formula & space group & method & remark & result \\
\hline
tetragonal CuPtW & I4mm & PBEsol & - & R(589 nm) 49.56 %; n(589 nm) 3.119; n(193 nm) 1.371; k at 193 nm 2.269 \\
monoclinic Br$_6$FLi$_4$V & Cm & r2SCAN+U+rVV10 & - & paramagnetic Curie temperature θ$_p$ -1.0 K \\
monoclinic AsB$_2$Bi$_3$In$_2$ & C2 & SevenNet-0 (machine-learned potential) & doubtful: it relaxed to a cell whose proportions differ from the given one's by over 8% & lowest Γ-point phonon frequency excluding acoustic modes (imaginary reported as negative) 12.13 cm^-1 \\
Pd$_2$Si/AlGaAs$_2$ (110) & - & r2SCAN with HSE06 band edges & this method failed a lab check: a barrier's change between two contacts on one III–V crystal; this method failed a lab check: a barrier's change between two nitrides or other such compounds on Si or Ge & Schottky barrier to the conduction band 1.00 eV; Schottky barrier to the valence band 0.737 eV \\
YIr on ZnS(110) & - & r2SCAN & - & interface energy -0.45 J/m2 \\
Mg6S5Te & C2 & PET-OMat-S+D3(BJ) (machine-learned potential) & - & ΔH$_f$ -1.37 eV/atom \\
monoclinic CmPO$_4$ & P2$_1$/c & r2SCAN & - & mean atomic volume 12.2 A^3/atom \\
hexagonal Ca$_3$O$_3$S$_4$Ta$_2$ & P6$_3$ & r2SCAN & - & density ρ 4.890 g/cc; average nearest-neighbour interatomic distance 2.233 angstrom; cell length a 9.640 angstrom; unit-cell edge length c 5.556 angstrom; average of the 2 shortest interatomic distances from the Ca site 2.347 angstrom \\